{"compound": "SnCoNa2Se4", "space_group": "I-4", "method": "GGA-PBEsol", "magnetic moment per formula unit [μB]": 0.00}
{"compound": "Hf3TiFe8", "space_group": "R3m", "method": "GGA-PBEsol", "remark": "doubtful", "magnetic moment [μB/formula unit]": 11.78}
{"compound": "CeSF", "space_group": "P4/nmm", "method": "GGA-PBEsol", "magnetic moment [μB/formula unit]": 0.92}
{"compound": "V2TiCN2", "space_group": "P63/mmc", "method": "r2SCAN meta-GGA", "total magnetic moment [μB/formula unit]": 0.00}
{"compound": "AlMn3MoAs4", "space_group": "P3m1", "method": "r²SCAN+rVV10", "remark": "the magnetic order is undecided", "magnetic moment per formula unit [μB]": 11.24}
{"compound": "InSrTlO4", "space_group": "P21/m", "method": "r2SCAN meta-GGA", "net magnetic moment [μB per formula unit]": 0.00}
{"compound": "Ni3Pt4Cr", "space_group": "I4/mmm", "method": "r2SCAN meta-GGA", "magnetic moment per formula unit [μB]": 6.49}
{"compound": "Sc2Br3", "space_group": "C2/m", "method": "r²SCAN+rVV10", "total magnetic moment per formula unit [μ_B]": 0.00}
{"compound": "L21 InAu2Sm", "method": "GGA-PBE", "remark": "4f moments left out", "total magnetic moment [μB per formula unit]": 0.00}
{"compound": "ZnEuSbF", "space_group": "P4/nmm", "method": "v2-sregTM", "remark": "other calculations of this phase find no net moment", "total magnetic moment [μB/formula unit]": 6.94}
{"compound": "RbBaVS4", "space_group": "P21/m", "method": "GGA-PBE", "magnetic moment [μB per formula unit]": 0.00}
{"compound": "Ga2MgTe2Se2", "space_group": "C2", "method": "HSE06 hybrid DFT", "net magnetic moment [μB per formula unit]": 0.00}
{"compound": "UKCsCl6", "space_group": "P-31c", "method": "r²SCAN+U", "total spin moment [μB/formula unit]": 2.00}
{"compound": "CrO5P", "space_group": "P4/n", "method": "r²SCAN+rVV10", "total magnetic moment [μB/formula unit]": 1.00}
{"compound": "Au5KP2", "space_group": "R3m", "method": "r2SCAN meta-GGA", "total magnetic moment per formula unit [μB]": 0.00}
{"compound": "ScZr4In5", "space_group": "P4/mmm", "method": "r2SCAN meta-GGA", "net magnetisation [μB per formula unit]": 0.53}
{"compound": "Ag2NiCr3Se8", "space_group": "R-3m", "method": "r2SCAN meta-GGA", "net magnetic moment [μB/formula unit]": 8.37}
{"compound": "TiZr2Lu5N8", "space_group": "R-3m", "method": "r2SCAN meta-GGA", "magnetic moment [μB/formula unit]": 0.00}
{"compound": "MnLi2O3", "space_group": "C2/m", "method": "DFT-LDA", "remark": "not the ground state; doubtful: it relaxed to a cell whose proportions differ from the given one's by over 8%", "total magnetic moment [μB/formula unit]": 2.00}
{"compound": "Ni3Te4", "space_group": "C2/m", "method": "r2SCAN meta-GGA", "net magnetic moment [μB per formula unit]": 0.00}
{"compound": "HfFe2BaO6", "space_group": "P4/mmm", "method": "r²SCAN+rVV10", "remark": "another spin order may be lower", "magnetic moment [μB/formula unit]": 6.58}
{"compound": "Ta2Si3As", "space_group": "Pmma", "method": "r2SCAN meta-GGA", "total spin moment [μB per formula unit]": 0.00}
{"compound": "RhCoMgGe", "space_group": "F-43m", "method": "r2SCAN meta-GGA", "magnetic moment per formula unit [μB]": 0.00}
{"compound": "Ni3Fe", "space_group": "Fmmm", "method": "GGA-PBEsol", "remark": "another spin order may be lower", "total spin moment [μB per formula unit]": 4.66}